compound  theory  result
tetragonal CoPt (101)/cubic LaNi$_2$ (111) stack  r2SCAN+rVV10  shortest distance across 2.57 Å; contact potential 1.87 eV
CsCl-type PrCd (100)/trigonal SrMg$_2$As$_2$ (0001) stack, coincidence cell 2  r2SCAN+rVV10  shortest distance across 3.04 Å; interface dipole 0.510 eV
tetragonal Mo$_5$Si$_3$ (100)/monoclinic Sc$_2$Si$_2$O$_7$ (010) stack  r2SCAN+rVV10  shortest distance across 2.05 Å; interface dipole 1.34 eV
Pm-3m HfIr3(110) on Fm-3m CdO(100)  r2SCAN+rVV10  shortest distance across 2.04 Å; interface dipole 0.43 eV
rutile IrO$_2$ (101)/hexagonal MoSe$_2$ (0001) stack  r2SCAN+rVV10  shortest distance across 2.70 Å; interface dipole 0.75 eV
SiO$_2$ (101) [I$\bar{4}$2d]/tetragonal YPO$_4$ (110) stack  r2SCAN+rVV10  shortest distance across 1.69 Å
tetragonal CuMnAs (100)/wolframite InNbO$_4$ (11$\bar{1}$) stack  r2SCAN+rVV10  shortest distance across 2.04 Å; interface dipole 0.05 eV
hexagonal La (0001)/hexagonal AlN (0001)A stack, coincidence cell 3  r2SCAN+rVV10  shortest distance across 2.40 Å; interface dipole 0.139 eV